Calculated properties

* Sc4GaS2 (Cmcm): r²SCAN average imaginary part of the interband relative permittivity (800–2500 nm) 25
* tetragonal B2GaLa2Rh5 (No. 127): r²SCAN average imaginary part of the interband relative permittivity (800–2500 nm) 25
* monoclinic Ni7Ti3 (No. 12): r²SCAN average imaginary part of the interband relative permittivity (800–2500 nm) 39
* Ti2VPtC (P4/mmm): r²SCAN average imaginary part of the interband relative permittivity (800–2500 nm) 26
* orthorhombic AuRh6Ti5 (No. 71): r²SCAN average imaginary part of the interband relative permittivity (800–2500 nm) 36
* orthorhombic Ge4Hf2Ni4Sc (No. 71): r²SCAN average imaginary part of the interband relative permittivity (800–2500 nm) 24
* tetragonal InMg2Rh (No. 119): r²SCAN average imaginary part of the interband relative permittivity (800–2500 nm) 14
* orthorhombic Ba2MgRh2 (No. 71): r²SCAN average imaginary part of the interband relative permittivity (800–2500 nm) 18
* orthorhombic AsPd3Sb2Sr2 (No. 71): r²SCAN average imaginary part of the interband relative permittivity (800–2500 nm) 18
* orthorhombic Ag3Ca7N2 (No. 65): r²SCAN average imaginary part of the interband relative permittivity (800–2500 nm) 13
* trigonal Ag2HfScSn2 (No. 156): r²SCAN average imaginary part of the interband relative permittivity (800–2500 nm) 25
* tetragonal B2C2Tm (No. 127): r²SCAN average imaginary part of the interband relative permittivity (800–2500 nm) 8.4
* TaPdPt (Ama2): r²SCAN average imaginary part of the interband relative permittivity (800–2500 nm) 9.0
* hexagonal Co6VW (No. 187): r²SCAN average imaginary part of the interband relative permittivity (800–2500 nm) 47
* orthorhombic Co2Si7Y3 (No. 65): r²SCAN average imaginary part of the interband relative permittivity (800–2500 nm) 26
* RbAu2Pb2 (C2/m): r²SCAN average imaginary part of the interband relative permittivity (800–2500 nm) 19
* orthorhombic Ga6Zr5 (No. 65): r²SCAN average imaginary part of the interband relative permittivity (800–2500 nm) 27
* BaAuIn2Si (I4mm): r²SCAN average imaginary part of the interband relative permittivity (800–2500 nm) 17
* Zr3Ir5 (Cmmm): r²SCAN average imaginary part of the interband relative permittivity (800–2500 nm) 36
* YRh3As (I4mm): r²SCAN average imaginary part of the interband relative permittivity (800–2500 nm) 46
* LaPd2PtP (P4/nmm): r²SCAN average imaginary part of the interband relative permittivity (800–2500 nm) 34
* orthorhombic B4Hf2Ru5 (No. 55): r²SCAN average imaginary part of the interband relative permittivity (800–2500 nm) 19
* SrCaInN (Cmcm): r²SCAN average imaginary part of the interband relative permittivity (800–2500 nm) 12
* tetragonal GaHfZn2 (No. 123): r²SCAN average imaginary part of the interband relative permittivity (800–2500 nm) 18